Calculated properties

[r2SCAN+rVV10] N2SeS2O2 [C2/c]: conventional cell volume (28 atoms) = 486.6 Å³, volume per atom = 17.38 Å³
[DFT (PBEsol)] KNa₄H₅ [R-3m, no. 166]: conventional cell volume (hexagonal axes) = 456.6 Å³, number of formula units Z = 3, volume per atom = 15.22 Å³
[DFT (PBEsol)] SrAg2Ge2 [I4/mmm]: conventional cell volume (10 atoms) = 208.5 Å³
[r2SCAN meta-GGA] In₂NaSr [Fm-3m, no. 225]: conventional cell volume (16 atoms) = 476.2 Å³